Computed values

r²SCAN gives the (20-1) facet of lanthanum tantalum carbide La2Ta2C3 [C2/m] a surface energy per unit area of 1.46 J/m2.
r²SCAN+DMFT at 600 K with J = 0.4 eV and a fixed double counting predicts that Sc2MgFeRh2 [P-3m1] (j: 0.4, double counting: fixed, bands: r2scan, kelvin: 600) has a smaller of the magnetic-ion shares of the valence and conduction band edge states in DMFT, taken as 0 when no gap exists or a wide band sets it of 0.00 %.
HSE06+BSE gives ZnTa2O6 [C2/m] an Eb (lowest direct exciton) of 0.770 eV, a photon energy of the first optically allowed exciton resonance of 4.933 eV and a real part of the complex refractive index at 589 nm with excitonic effects of 2.105.
r²SCAN+rVV10 predicts that WS8Cl6 [P-1] has an elastic stiffness constant C44 of 8.7 GPa, an elastic stiffness constant C55 of 7.4 GPa, an elastic stiffness constant C66 of 9.5 GPa, an elastic stiffness constant C14 of -0.8 GPa, an elastic stiffness constant C15 of 0.0 GPa and an elastic stiffness constant C16 of 1.0 GPa.
HSE gives Li on Zn's site in MgZnTe2 [I-42d] (remark: further charges may be stable) a (0/1−) defect level above the top of the valence band of 0.11 eV and a (0/1−) defect level below the bottom of the conduction band of 2.68 eV.
r²SCAN predicts that WSb2O6 [P21] (at 300 K) has a median MFP of heat-carrying phonons of 13 nm, a median vg (heat carriers) of 2.0 km/s and a median lifetime of heat-carrying phonons of 7.0 ps.
r²SCAN+rVV10 predicts that YPo [Fm-3m] has an Y 4d electron count per atom (filled states) of 2.2, an occupied Y 4d band center relative to the Fermi level of -3.10 eV, a Po 6p electron count per atom (filled states) of 4.5 and an occupied Po 6p band center relative to the Fermi level of -4.53 eV.
r²SCAN gives the Zr-Be compound ZrBe [Cmcm] an ωp of 3.74 eV, a Fermi-surface rms average of vF of 3.49 ×10⁵ m/s, a product of electrical resistivity ρ and carrier mean free path λ of 12.8 ×10⁻¹⁶ Ω m², a minimum plasma frequency of 2.81 eV, a maximum plasma frequency of 4.46 eV and a ρλ product along the best axis of 9.39 ×10⁻¹⁶ Ω m².
r²SCAN gives the V-W-Pt compound VWPt4 [P4/mmm] a Vzz(V) of -0.90 ×10²¹ V/m² and a vanadium electric field gradient (EFG) asymmetry parameter of 0.00.
r²SCAN shifted to the HSE06 gap predicts that the barium titanium nitride BaTiN2 [P4/nmm] has a long-wavelength limit of the optical refractive index n∞ of 2.66, an electronic part of the relative permittivity (εel) of 7.08, a 589 nm refractive index of 2.99, an optical birefringence (λ → ∞) of 0.048, a Δn(589 nm) of 0.143 and an energy at which direct absorption first reaches 1 per micrometre of 1.99 eV.
PBEsol+U gives NaAuI6 [P-1] a cell volume per atom of 41.2 A^3/atom.
HSE12s gives the (001) facet of titanium molybdenum carbide Ti3MoC3 [Cmcm] (10.7 Å film) (remark: doubtful: it includes the strain energy of another functional's geometry) a surface energy per unit area of 1.92 J/m2.
r²SCAN predicts that Al and Au on each other's sites in SrAu3Al2 [Pnma] (charge: 0) has a ΔE for site exchange of a nearby atom pair of 0.83 eV.
r²SCAN+rVV10 predicts that La5SbTe4 [R-3m] has a theoretical density of 6.49 g/cm3, a signed distance to the hull of all other phases (positive above) of 5 meV atom⁻¹, an E_coh per atom of 5.19 eV/atom and a N(EF) of 0.62 per eV per atom.
r²SCAN gives Bi5O2S5 [C2/m] a cell volume per atom of 23.0 A^3/atom.
r²SCAN predicts that X2 phase Y2SiO5 has a frequency of the strongest IR mode of 969 cm^-1, an intensity of the strongest IR band of 878 km/mol, an infrared intensity sum of 6473 km/mol and a highest longitudinal-optic (LO) polar mode frequency of 1050 cm^-1.
r²SCAN gives Mn at infinite dilution in orthorhombic Ag3Sn (remark: it replaces Ag; with a chemical potential of 0.0 eV for the replaced atom) a solution energy relative to the elemental solute of 0.08 eV.
r²SCAN+rVV10 predicts that NiCrTe4 [C2/m] has a bulk modulus B of 40 GPa.
r²SCAN+rVV10 predicts that Ag8GeTe6 [Pmn21] has an electron effective mass along the a axis of 0.29 mₑ, an effective mass of electrons along the crystallographic b axis of 0.34 mₑ and an electron effective mass along [001] of 0.42 mₑ.
r²SCAN+rVV10 gives the barium bismuth sulfide BaBiS3 [P212121] a Ba 5p electron count per atom (filled states) of 6.0, a VBM-referenced center of mass of the occupied Ba 5p partial DOS of -12.25 eV, a Bi 6s electron count per atom (filled states) of 1.9, a VBM-referenced center of mass of the occupied Bi 6s partial DOS of -10.44 eV, a Bi 6p electron count per atom (filled states) of 2.2 and a S 3p electron count per atom (filled states) of 4.8.
r²SCAN predicts that a-SiO2/a-HfO2 (oxide layer: 75% Ba + 25% Al) (remark: a learned potential made the glass) has a Vth shift of -1.10 V, a thickness increment Δt of 2.83 Å and an energy relative to the crystalline oxide, normalised per cation of -1.11 eV.
r²SCAN predicts that the Mn-Pd-In compound Mn3Pd12In [P4/mmm] has a modulus of elasticity in shear of 50.9 GPa, a Young modulus of 138 GPa, a Poisson ratio (ν) of 0.36, a theoretical density of 10.7 g/cm3, an incompressibility K of 161 GPa and an A^U of 1.4.
r²SCAN+U predicts that the (001) surface of K2TiF5 [Pnma] (ending in K over 2 F, K and 2 F) has a shift of the outer K atoms toward the vacuum, relative to the slab midplane of -0.20 Å.
r²SCAN+U predicts that VSiO3 [C2/c] has a r2SCAN+U BTE phonon MFP at 50% thermal conductivity accumulation at 300 K of 85.1 nm and a relative weight of four-phonon processes in the scattering of heat-conducting phonons at 300 K (r2SCAN+U Boltzmann transport) of 2.9 %.
r²SCAN predicts that SrSi4O9 [Ama2] has an E_f of -3.06 eV/atom.
r²SCAN+rVV10 gives C8H4Cu3N7 [C2/c] a H 1s electron count per atom (filled states) of 0.6 and a VBM-referenced center of mass of the occupied H 1s partial DOS of -6.85 eV.
HSE predicts that ordered Cu2Zn0.5Cd0.5SnS4 [C2] (-1% biaxial strain in the (001) plane) has a cell volume per atom of 20.6 A^3/atom.
r²SCAN+rVV10 gives Ba2MnHfSe5 [Cmc21] an electron density-of-states effective mass of 0.79 mₑ, an effective conduction band density of states (300 K) of 1.8e+19 cm⁻³, an energy difference from the first conduction band to the next with the same spin of 0.22 eV, an effective mass (holes) of 3.9 mₑ, a m*_DOS,h of 4.6 mₑ and a Nv at 300 K of 2.5e+20 cm⁻³.
r²SCAN+U shifted to the HSE06 gap predicts that Zn(VO)2(PO4)2 [Fdd2] has an a-axis refractive index at 589 nm of 2.16, a refractive index for 589 nm light polarised parallel to the b-axis of 1.91 and a real part of the refractive index for E ∥ c at 589 nm of 2.04.
r²SCAN+rVV10 gives P6/mmm LaCu2(0001) on top of Pm-3m NbRh3(111), lattice match 3 an ideal work of separation of 3.64 J/m2, a minimum atom–atom distance between film and substrate of 2.49 Å and a V_CPD of -0.791 eV.
r²SCAN with HSE06 band edges gives Zr on La's site in La2SnS5 [Pbam] (in the growth that favours it most) (remark: further charges may be stable) a formation energy in the +1 charge state with the Fermi level at the valence band maximum of 0.51 eV.
r²SCAN predicts that the potassium thallium chromium oxide KTlCr2O8 [P-3] has an energy above the ground-state hull of 10 meV atom⁻¹, an E_coh per atom of 4.40 eV/atom, a theoretical density of 4.22 g/cm3 and a formation energy per atom including spin-orbit coupling of -1.669 eV/atom.